r²SCAN+U predicts that Cs4CdNi3F12 (R-3m, no. 166) (at 300 kelvin) has a κL,a of 1.5 W m⁻¹ K⁻¹, a lattice thermal conductivity along the b axis of 1.5 W m⁻¹ K⁻¹ and a LTC along the c-axis of 1.9 W m⁻¹ K⁻¹.
r²SCAN gives a (111) slab of L21 Ni2NbGa (Ga-terminated, with Ni beneath) a work function φ of 4.58 eV.
r²SCAN predicts that ScNbO4 (I4_1/a, no. 88) has a vibrational free energy at 50 K of 70 meV atom⁻¹, a vibrational free energy at 100 K of 69 meV atom⁻¹, a vibrational free energy at 200 K of 60 meV atom⁻¹, a vibrational free energy at 298 K of 45 meV atom⁻¹, a vibrational free energy at 600 K of -38 meV atom⁻¹ and a vibrational free energy at 1000 K of -202 meV atom⁻¹.
r²SCAN+rVV10 gives C16H23NO8 (P1, no. 1) a modulus of rigidity of 5.0 GPa, a modulus of elasticity of 13.2 GPa, a Poisson's ratio ν of 0.32, a ρ_calc of 1.47 g/cm^3, a bulk modulus of 11.5 GPa and an elastic anisotropy (universal index) of 6.0.
r²SCAN gives HfCoC (P-62m, no. 189) an electronic density of states at the Fermi level N(EF) of 0.21 per eV per atom.
r²SCAN+DMFT at 600 K with a fixed double counting predicts that orthorhombic CoTe2 (double counting: fixed, bands: r2scan, kelvin: 600) has a smaller of the magnetic-ion shares of the valence and conduction band edge states in DMFT, taken as 0 when no gap exists or a wide band sets it of 0.00 %.
r²SCAN+rVV10 predicts that an orthorhombic CuTe(001)/tetragonal TaP(001) stack has a closest atomic contact across the interface of 2.81 angstrom and a Φ(film) − Φ(substrate) of 0.133 eV.
r²SCAN gives MgZrIn (Amm2, no. 38) a bulk modulus K of 78 GPa.